Within PBEsol, K2Nb4O11 (P1) is found to have a volume of the conventional unit cell of 212.2 Å³ and a number of atoms in the cell of 17.
Within BEEF-vdW, MoNaLiO<sub>4</sub> (I-4, tetragonal) is found to have a volume of the conventional unit cell (Z = 2) of 232.6 Å³.
XeN2O4F2 (P-1) was studied in HSE06+D3(BJ), where its volume of the conventional unit cell equals 150.7 Å³ and its number of formula units Z equals 1.
Ni<sub>3</sub>Ir<sub>5</sub>Ge<sub>4</sub> (Pmm2, orthorhombic) was studied in PBEsol, where its volume of the conventional unit cell (12 atoms) equals 161.1 Å³.
Within r2SCAN, Pd<sub>12</sub>VY<sub>3</sub> (P4/mmm, tetragonal) is found to have a volume of the conventional unit cell (Z = 1) of 264.0 Å³ and a volume per atom of 16.50 Å³.
Within r2SCAN-L, CoPtMnGe (F-43m, cubic) is found to have a volume of the conventional unit cell (Z = 4) of 223.0 Å³.
Within PET-OMat-S (machine-learned potential), ordered Cd<sub>0.2</sub>Hg<sub>0.2</sub>Zn<sub>0.6</sub>Te (Cm, monoclinic) is found to have a volume of the conventional unit cell of 643.7 Å³, a number of atoms in the cell of 20 and a volume per atom of 32.18 Å³.
Within PBEsol, CsK2Au3Bi2 (R-3m) is found to have a volume of the conventional unit cell (hexagonal axes) of 758.5 Å³, a number of atoms in the cell of 24 and a volume per atom of 31.60 Å³.